DFT results

Calculations on Rb2NiBr5 [P4/mmm] with r2SCAN+rVV10 yield a D_calc of 4.00 g/cm³, a decomposition energy ΔEd (compound minus competing phases) of 50 meV per atom and a crystal binding energy relative to isolated atoms of 2.98 eV atom⁻¹.

Calculations on K2Ta2WO9 [Cm] with r²SCAN yield a D_calc of 6.93 g/cm³, a decomposition energy ΔEd (compound minus competing phases) of 38 meV per atom and a crystal binding energy relative to isolated atoms of 6.39 eV atom⁻¹.

With r2SCAN+rVV10, we obtain for LiAs2F7 [Imm2] a D_calc of 3.55 g/cm³ and a crystal binding energy relative to isolated atoms of 3.79 eV atom⁻¹.

Calculations on Hf3TiNi2 [Fd-3m] with r²SCAN yield a D_calc of 11.43 g/cm³, a decomposition energy ΔEd (compound minus competing phases) of 44 meV per atom, a crystal binding energy relative to isolated atoms of 5.81 eV atom⁻¹ and a total density of states (TDOS) at EF of 0.80 per eV per atom.

Experiment gives MnF2 (P42/mnm) a density of 3.98 g/cm³ (given as specific gravity) and a cohesive energy of 4.44 eV per atom (heats of formation). Calculations on manganese difluoride [P-31m] with GGA-PBE yield a D_calc of 3.89 g/cm³, a decomposition energy ΔEd (compound minus competing phases) of 32 meV per atom and a crystal binding energy relative to isolated atoms of 4.38 eV atom⁻¹.

With GGA-PBE, we obtain for Pt2HgIn [I4/mmm] a D_calc of 16.24 g/cm³, a decomposition energy ΔEd (compound minus competing phases) of 169 meV per atom, a crystal binding energy relative to isolated atoms of 3.57 eV atom⁻¹ and a total density of states (TDOS) at EF of 0.28 per eV per atom.

Calculations on SrTh2PN5 [I4/mcm] with r²SCAN yield a D_calc of 8.50 g/cm³, a decomposition energy ΔEd (compound minus competing phases) of -13 meV per atom and a crystal binding energy relative to isolated atoms of 6.11 eV atom⁻¹.

With GGA-PBEsol, we obtain for ThAlGe [P63/mmc] a D_calc of 8.41 g/cm³ and a total density of states (TDOS) at EF of 0.81 per eV per atom.

With r2SCAN+rVV10, we obtain for BPSe2S2 [P-4] a D_calc of 3.56 g/cm³ and a crystal binding energy relative to isolated atoms of 3.81 eV atom⁻¹.

Calculations on LiYCu2Ga2 [Cmmm] with r²SCAN yield a D_calc of 6.33 g/cm³, a decomposition energy ΔEd (compound minus competing phases) of 51 meV per atom, a crystal binding energy relative to isolated atoms of 3.58 eV atom⁻¹ and a total density of states (TDOS) at EF of 0.39 per eV per atom.

With r2SCAN+rVV10, we obtain for Cs2Po [P-62m] a D_calc of 4.83 g/cm³, a decomposition energy ΔEd (compound minus competing phases) of 8 meV per atom and a crystal binding energy relative to isolated atoms of 2.46 eV atom⁻¹.

Calculations on Pt2CuAl [Fm-3m] with r²SCAN yield a D_calc of 14.50 g/cm³, a decomposition energy ΔEd (compound minus competing phases) of 52 meV per atom, a crystal binding energy relative to isolated atoms of 5.42 eV atom⁻¹ and a total density of states (TDOS) at EF of 0.45 per eV per atom.

With r²SCAN, we obtain for VWC2 [P63/mmc] a D_calc of 11.16 g/cm³, a decomposition energy ΔEd (compound minus competing phases) of 71 meV per atom, a crystal binding energy relative to isolated atoms of 7.29 eV atom⁻¹ and a total density of states (TDOS) at EF of 0.42 per eV per atom.

Calculations on SrZn2N2 [P-3m1] with r²SCAN yield a D_calc of 6.10 g/cm³, a decomposition energy ΔEd (compound minus competing phases) of -6 meV per atom and a crystal binding energy relative to isolated atoms of 3.29 eV atom⁻¹.

When ZrAl3 (tetragonal, I4/mmm) is measured, the density is 4.1 g/cm³. With r²SCAN, we obtain for L12 zirconium trialuminide a D_calc of 4.19 g/cm³, a decomposition energy ΔEd (compound minus competing phases) of 24 meV per atom, a crystal binding energy relative to isolated atoms of 4.62 eV atom⁻¹ and a total density of states (TDOS) at EF of 0.42 per eV per atom.

Calculations on LiPb2Br5 [Pbam] with r2SCAN+rVV10 yield a D_calc of 6.04 g/cm³ and a crystal binding energy relative to isolated atoms of 3.11 eV atom⁻¹.

Calculations on P-Ti3AlC (-0.75% biaxial strain in the (001) plane) with r²SCAN yield a D_calc of 4.240 g/cm³, a mean nearest-neighbor separation of 2.244 Å, a shortest Ti–neighbor distance in the first coordination shell of 2.068 Å, a maximum first-shell Ti–neighbour separation r_max of 2.090 Å and a (001) out-of-plane strain of 0.334 %.

With r2SCAN+U, we obtain for Ba2Co2O5 [P21] a D_calc of 5.70 g/cm³.

With GGA-PBEsol, we obtain for LaHgCd [P63/mmc] a D_calc of 9.93 g/cm³ and a total density of states (TDOS) at EF of 0.73 per eV per atom.

Calculations on RbBaNi2H6 [Fm-3m] with r²SCAN yield a D_calc of 5.14 g/cm³, a decomposition energy ΔEd (compound minus competing phases) of 144 meV per atom, a crystal binding energy relative to isolated atoms of 2.82 eV atom⁻¹ and a total density of states (TDOS) at EF of 0.14 per eV per atom.

Calculations on LiBa2PuO6 [Fm-3m] with r²SCAN yield a D_calc of 7.11 g/cm³, a decomposition energy ΔEd (compound minus competing phases) of -65 meV per atom and a crystal binding energy relative to isolated atoms of 5.42 eV atom⁻¹.

Calculations on Zr2Fe3Ni [R-3m] with r²SCAN yield a D_calc of 7.80 g/cm³, a decomposition energy ΔEd (compound minus competing phases) of 50 meV per atom, a crystal binding energy relative to isolated atoms of 5.22 eV atom⁻¹ and a total density of states (TDOS) at EF of 0.65 per eV per atom.

With GGA-PBE, we obtain for L10 NiPt [P4/mmm] a D_calc of 15.71 g/cm³, a decomposition energy ΔEd (compound minus competing phases) of -27 meV per atom, a crystal binding energy relative to isolated atoms of 5.24 eV atom⁻¹ and a total density of states (TDOS) at EF of 1.47 per eV per atom.

Experimentally, RbIBr2 (Pnma) has a density of 3.84 g/cm³ (orthorhombic). Calculations on rubidium dibromoiodide [Pnma] with r2SCAN+rVV10 yield a D_calc of 4.28 g/cm³, a decomposition energy ΔEd (compound minus competing phases) of -37 meV per atom and a crystal binding energy relative to isolated atoms of 2.40 eV atom⁻¹.